First-principles data

SrPd3Ge (Imma)
functional: r2SCAN meta-GGA
density of states at the Fermi level: 0.40 per eV per atom

Y8Pd2Cu (C2/m)
functional: r2SCAN meta-GGA
density of states at the Fermi level: 0.98 per eV per atom

Sc4InGaO (Cmcm)
functional: r2SCAN meta-GGA
density of states at the Fermi level: 0.19 per eV per atom

La3Ir2In4 (P-6)
functional: r2SCAN meta-GGA
density of states at the Fermi level: 0.54 per eV per atom

YMgZn5 (Pnma)
functional: r2SCAN meta-GGA
density of states at the Fermi level: 0.34 per eV per atom

Ba2PdPtBi4 (Amm2)
functional: r2SCAN+rVV10
density of states at the Fermi level: 0.34 per eV per atom

La3YP4 (Cmmm)
functional: r2SCAN+rVV10
density of states at the Fermi level: 0.034 per eV per atom

Ni5Pt (Amm2)
functional: r2SCAN meta-GGA
density of states at the Fermi level: 1.27 per eV per atom

EuOs2P2 (I4/mmm)
functional: r2SCAN meta-GGA
density of states at the Fermi level: 0.47 per eV per atom

SrAg4In8 (I4/mmm)
functional: r2SCAN meta-GGA
density of states at the Fermi level: 0.30 per eV per atom

SrMgAgIn2 (Imm2)
functional: r2SCAN meta-GGA
density of states at the Fermi level: 0.49 per eV per atom

CuGa (P6/mmm)
functional: r2SCAN meta-GGA
density of states at the Fermi level: 0.31 per eV per atom